Calculated properties

PET-MAD-S 1.6 (machine-learned potential) gives orthorhombic Rb3TlTa2S2Br10 [#25] a unit cell volume of 574.8 Å³ and a number of formula units Z of 1.
SG4 predicts that tetragonal SrLaN [#129] has a unit cell volume (6 atoms) of 176.3 Å³ and a volume per atom of 29.38 Å³.
r2SCAN predicts that monoclinic ordered PtGeTe0.5Se0.5 [#4] has a conventional cell volume of 236.6 Å³, a number of atoms in the cell of 12 and a volume per atom of 19.72 Å³.
r2SCAN gives orthorhombic CaMn2NP [#63] a cell volume (20 atoms) of 272.8 Å³ and a volume per atom of 13.64 Å³.